Computed values

Crystal  Space group  Theory  Result
Ta4Mo3Ir  Pmmm  DFT (r2SCAN)  elastic stiffness C11 391 GPa; elastic stiffness C12 185 GPa; elastic stiffness C13 180 GPa; elastic stiffness C22 385 GPa; elastic stiffness C23 202 GPa; elastic stiffness C33 386 GPa
half-Heusler IrMnSb  -  DFT (r2SCAN)  elastic stiffness C11 190 GPa; elastic stiffness C12 112 GPa; elastic stiffness C44 49.4 GPa
WSrF5  C2/c, monoclinic  r2SCAN+U  elastic stiffness C44 22.6 GPa; elastic stiffness C55 47.8 GPa; elastic stiffness C66 8.1 GPa; elastic stiffness C15 56.2 GPa; elastic stiffness C25 -20.5 GPa; elastic stiffness C35 -21.9 GPa
NaGaH3BP2O10  C2/c  DFT (r2SCAN)  elastic stiffness C44 64.1 GPa; elastic stiffness C55 44.6 GPa; elastic stiffness C66 58.5 GPa; elastic stiffness C15 10.5 GPa; elastic stiffness C25 -25.7 GPa; elastic stiffness C35 -20.5 GPa